Computed values

rMS-RPBEl predicts that SrH2PbO2BrCl (Cm, no. 8) has a unit cell volume (Z = 2) of 331.4 Å³.
HSE06+D3 predicts that Co4Nb2O9 (P-3c1) (remark: D3 may have made this false) has a volume of the conventional unit cell (Z = 2) of 319.2 Å³.
GGA-PBE gives Li3As (Fm-3m) a unit cell volume (Z = 4) of 230.4 Å³ and a volume per atom of 14.40 Å³.
rev-vdW-DF2 predicts that CoSc2 (I4/mcm, no. 140) has a cell volume (Z = 4) of 217.7 Å³.
PET-OMat-S (machine-learned potential) gives ZnAg2Pd2 (I4/mmm, no. 139) a unit cell volume (Z = 2) of 159.5 Å³.
GGA-PBE gives Co11Dy3B4 (P6/mmm, no. 191) a volume of the conventional unit cell of 212.6 Å³ and a number of atoms in the cell of 18.
rev-vdW-DF2 gives Pb2SeTe (R-3m, no. 166) a volume of the conventional unit cell (hexagonal axes) of 381.0 Å³ and a number of atoms in the cell of 12.
HSE gives Al3Hf4 (P6/mmm, no. 191) a unit-cell volume of 134.6 Å³ and a number of formula units Z of 1.
PET-MAD-S 1.6+D3(BJ) (machine-learned potential) gives C9H8INO2S (P-1, no. 2) a unit cell volume of 532.5 Å³ and a number of atoms in the cell of 44.
r²SCAN gives Mn8Al (Fmmm) a cell volume of 513.0 Å³ and a number of atoms in the cell of 36.
GGA-PBEsol predicts that ZnSnN2 (R-3m) has a unit-cell volume (hexagonal axes, 12 atoms) of 133.9 Å³.
r2SCAN+rVV10 gives Nb2Sn2O7 (P-1, no. 2) a unit cell volume (22 atoms) of 311.7 Å³.
r²SCAN gives Pt6PdNi8 (C2/m, no. 12) a cell volume V (30 atoms) of 389.7 Å³ and a volume per atom of 12.99 Å³.
GFN1-xTB (tight binding) gives In2PAs (P3m1, no. 156) a unit cell volume of 218.1 Å³, a number of atoms in the cell of 8 and a volume per atom of 27.26 Å³.
PET-MAD-S 1.6 (machine-learned potential) gives AlInPAs (Pmm2, no. 25) a unit cell volume of 96.89 Å³ and a number of formula units Z of 1.
PET-OMat-S (machine-learned potential) predicts that TaNiAl2 (I4/mmm) has a unit cell volume (8 atoms) of 118.8 Å³.
r²SCAN predicts that SnSc6Ge2S3 (C2/m, no. 12) has a unit cell volume of 483.6 Å³, a number of atoms in the cell of 24 and a volume per atom of 20.15 Å³.
GGA-PBEsol predicts that MoHfCN (R3m, no. 160) has a volume of the conventional unit cell (hexagonal axes, 12 atoms) of 131.0 Å³.
r²SCAN predicts that YLaMg (I4mm, no. 107) has a volume of the conventional unit cell (Z = 8) of 753.7 Å³.
GGA-PBEsol predicts that fcc platinum has a unit cell volume of 60.04 Å³ and a number of atoms in the cell of 4.
GGA-PBEsol gives Ba6SeSTe4 (C2/m, no. 12) a unit cell volume (24 atoms) of 931.1 Å³.
LDA gives Al4Ag3 (R-3m, no. 166) a conventional cell volume (hexagonal axes) of 332.0 Å³ and a number of formula units Z of 3.
GGA-PBEsol gives ZnNi2RhSc4 (R-3m, no. 166) a unit cell volume (hexagonal axes) of 388.2 Å³ and a number of atoms in the cell of 24.
r²SCAN predicts that La3BiO7 (Cmcm) has a unit-cell volume of 703.6 Å³ and a number of formula units Z of 4.